[r2SCAN+rVV10] C18H14N2O5 (Cmc2_1): electron mass (along b) = 3.8 m_e, electron mass (along c) = 6.7 m_e, electron mass (along a) = 20 m_e
[r2SCAN] AgBiPtS3 (P2_12_12_1): electron mass (along c) = 0.52 m_e, electron mass (along b) = 0.74 m_e, electron mass (along a) = 1.8 m_e
[r2SCAN] ordered CdGeAs0.5P1.5 (C2): electron mass (at 8° from the normal to the bc plane) = 0.081 m_e, electron mass (along b) = 0.095 m_e, electron mass (at 8° from c) = 0.099 m_e
[r2SCAN] TlPbAs3S6 (Fdd2): electron mass (along c) = 0.32 m_e, electron mass (along a) = 1.8 m_e, electron mass (along b) = 13 m_e